{"formula": "NiTa2O6", "sg": "P42/mnm", "xc": "PBEsol", "unit-cell volume (Z = 2) [Å³]": 201.2}
{"formula": "delafossite AgInO₂", "sg": "R3̄m", "xc": "optPBE-vdW", "unit-cell volume (hexagonal axes, Z = 3) [Å³]": 185.2}
{"formula": "Hf₃Si₃N₈", "sg": "Pm", "xc": "MACE-MPA-0+D3(BJ) (machine-learned potential)", "unit-cell volume (14 atoms) [Å³]": 184.0, "volume per atom [Å³]": 13.14}
{"formula": "ordered PbS₀.₅Se₀.₅", "sg": "R3̄m", "xc": "rSCAN", "unit-cell volume (hexagonal axes, 12 atoms) [Å³]": 333.3, "volume per atom [Å³]": 27.78}
{"formula": "Nb10CoIr", "sg": "C2/m", "xc": "MACE-MPA-0 (machine-learned potential)", "unit-cell volume (Z = 2) [Å³]": 411.9}
{"formula": "Mg₁₁Ni₂Mn₇Ge₁₀O₄₀", "sg": "R3̄m", "xc": "r2SCANh", "unit-cell volume (hexagonal axes) [Å³]": 2167, "number of formula units Z": 3}
{"formula": "Ni₃Al", "sg": "Fm3̄m", "xc": "PBEsol", "unit-cell volume [Å³]": 175.3, "number of atoms in the cell": 16}
{"formula": "Ni₄AuIn", "sg": "C2/m", "xc": "PBEsol", "unit-cell volume (12 atoms) [Å³]": 154.7}
{"formula": "KClO₄", "sg": "F4̄3m", "xc": "HSE06", "unit-cell volume [Å³]": 433.7, "number of formula units Z": 4}
{"formula": "ordered Cd₀.₂Hg₀.₂Zn₀.₆S", "sg": "R3m", "xc": "r2SCAN", "unit-cell volume (hexagonal axes) [Å³]": 657.8, "number of atoms in the cell": 30}
{"formula": "hexagonal Ti₃Sn", "xc": "r2SCAN", "unit-cell volume [Å³]": 142.6, "number of formula units Z": 2}
{"formula": "KTiS2", "sg": "R-3m", "xc": "HSE06", "unit-cell volume (hexagonal axes, 12 atoms) [Å³]": 259.8}